TiFe6Al (space group P4/mmm) | DFT-r2SCAN | Vzz at the Ti nucleus: -1.45 ×10²¹ V/m² | (Vxx − Vyy)/Vzz at the Ti site: 0.00 | modulus of the titanium nuclear quadrupole coupling e²Qq/h: 8.68 MHz | frequency of the uppermost Ti NQR line: 1.86 MHz | Vzz at the Al nucleus: -0.14 ×10²¹ V/m² | (Vxx − Vyy)/Vzz at the Al site: 0.00
Ag4Cl3F (space group Pmmn) | DFT-HSE06 | calculated direct band gap: 3.02 eV | calculated Eg (with SOC): 2.22 eV
Na3ZnF6 (space group P21/c) | DFT-r2SCAN | average net Bader charge per Na atom: 0.91 e | average net Bader charge per Zn atom: 1.73 e | average net Bader charge per F atom: -0.74 e
Rb2HgZnF6 (space group Fm-3m) | DFT-r2SCAN | number of electrons in occupied 2p states per F atom: 5.8 | occupied F 2p band center relative to the valence band maximum: -2.73 eV
Ba2MgAu6Si (space group R-3m) | DFT-r2SCAN | volume: 24.5 A^3/atom
Pb2Hg2ZnTe5 (space group I-4m2) | MACE-MPA-0 (machine-learned potential) (remark: without LO-TO splitting) | ω_max(Γ): 137 cm⁻¹
BaPd (space group Cmcm), (001) surface, ending in half a plane of BaPd over BaPd | DFT-r2SCAN | Δz of surface Ba (positive away from the slab center): -0.10 angstrom | Δz of surface Pd (positive away from the slab center): -0.40 angstrom
MoPt14Cu (space group P4/mmm) | DFT-r2SCAN | DOS(EF): 1.16 per eV per atom
Na2CaMgSb2 (space group Pmc21) | r²SCAN+rVV10 | average net Bader charge per Na atom: 0.81 e | average net Bader charge per Ca atom: 1.40 e | average net Bader charge per Mg atom: 1.51 e | average net Bader charge per Sb atom: -2.26 e
a-PbO-Bi2O3-TeO2 (23.5 mol% TeO2 and 17.6 mol% Bi2O3, balance PbO) | r²SCAN+rVV10 (remark: a learned potential made the glass) | specific mass: 7.73 g/cc
LiUBr5 (space group C2/c) | r²SCAN+U | average net Bader charge per Li atom: 0.90 e | average net Bader charge per U atom: 2.28 e | average net Bader charge per Br atom: -0.64 e
chalcopyrite copper aluminum sulfide (space group I-42d) | r²SCAN+D4 | B0: 91 GPa; vs experiment: bulk modulus = 99 GPa (chalcopyrite)
Ba2PdPtH8 (space group C2/m) | vdW-DF-cx | E_form: -0.56 eV atom⁻¹
CuSnP (space group P-6m2) | DFT-r2SCAN | average net Bader charge per Cu atom: 0.12 e | average net Bader charge per Sn atom: 0.70 e | average net Bader charge per P atom: -0.82 e
SnGe3O8 (space group Immm) | G₀W₀@r²SCAN (with r²SCAN's spin-orbit coupling added) | calculated Eg^dir (G0W0+SOC): 3.88 eV | calculated ΔEg (direct minus fundamental, SOC-corrected G0W0): 0.00 eV
RbSrPuCl6 (space group P-31c) | r²SCAN+rVV10 shifted to the HSE06 gap | direct absorption edge (α = 1 μm⁻¹): 6.09 eV | calculated blueshift of the absorption onset from the bandgap: 2.38 eV | direct absorption edge (α = 10 μm⁻¹): 6.34 eV | direct absorption coefficient at 589 nm: 0.00 per μm | limiting efficiency of a 0.5-micrometre-thick solar cell based on the direct absorption spectrum: 0.0 %
beryllium silicon nitride (space group Pmc21) | DFT-r2SCAN | magnetic moment: 0.00 μB/atom
CeCr(BO3)2 (space group R-3) | r²SCAN+U | μ0M: 0.43 T
MgBeSi2P4 (space group I-4) | AMSET (on r²SCAN's bands) | μe in the photovoltaic cell: 588.2 cm2/V·s | hole mobility (μh) of the cell's absorber: 201.3 cm2/V·s
Ti2TaMo2 (space group R-3m) | DFT-r2SCAN | B0: 184 GPa
BaSrMg2 (space group P4/mmm) | DFT-r2SCAN | DOS(EF): 0.79 per eV per atom
beta-manganese monoboride, -1% biaxial strain in the (100) plane | DFT-HSE06 (remark: doubtful) | strain energy: 2.369 meV atom⁻¹ | mean in-plane stress (negative in compression): -3.867 GPa
Ti2Co3Zn2 (space group R-3m) | DFT-r2SCAN (remark: metallic, and in good metals electrons carry most of the heat) | bulk-to-shear modulus ratio: 2.82 | longitudinal acoustic velocity: 5.06 km/s | transverse wave speed cT: 2.49 km/s | average sound velocity: 2.79 km/s | Debye temperature TD: 351 K | minimal lattice thermal conductivity (k_min): 0.99 W m-1 K-1
Mn2VSe3 (space group P21/m) | r²SCAN+rVV10 | E_form: -0.79 eV atom⁻¹
SrCaMo2O8 (space group I-4m2), valence-band holes | r²SCAN+SOC (remark: The holes are so heavy that they may hop rather than move in bands, which the calculation assumes) | Seebeck coefficient α for a doping density of 1e+18/cm³ at room temperature: 812 μV K⁻¹ | Seebeck coefficient α for a doping density of 1e+19/cm³ at room temperature: 614 μV K⁻¹ | Seebeck coefficient α for a doping density of 1e+20/cm³ at room temperature: 416 μV K⁻¹ | Seebeck coefficient α for a doping density of 1e+21/cm³ at room temperature: 223 μV K⁻¹
Cu2TeBr (space group I-42d) | DFT-r2SCAN | G-modulus: 10 GPa | Young's modulus: 28 GPa
marcasite-type iron diphosphide (space group Pnnm), valence-band holes | HSE06+SOC | maximum PF/τ at room temperature: 30 ×10¹⁰ W/(m K² s) | maximum PF/τ at 600 K: 79 ×10¹⁰ W/(m K² s) | maximum PF/τ at 900 K: 120 ×10¹⁰ W/(m K² s)
GeAsSe (space group Pnna), +0.75% uniaxial strain along [010] | HSE06+D3(BJ) | calculated band gap: 2.35 eV
(101) barium calcium tungstate surface (space group I4/m), terminated by half a plane of Ca over BaO | DFT-r2SCAN | directionally averaged tensile surface stress: 0.4 N/m
Ca3V5O12 (space group C2/c) | r²SCAN+U | average atomic basin volume of calcium from Bader analysis: 11.4 Å^3 | average atomic basin volume of vanadium from Bader analysis: 8.2 Å^3 | average atomic basin volume of oxygen from Bader analysis: 13.7 Å^3
RuSi2 (space group Cmce) | DFT-r2SCAN | volume: 13.9 A^3/atom
BaIrNiAs2 (space group I-4m2), neutral Ni vacancy, 25-atom cell, from the pure elements | DFT (LDA) (remark: doubtful: it includes the strain energy of another functional's geometry) | ΔEf: 0.74 eV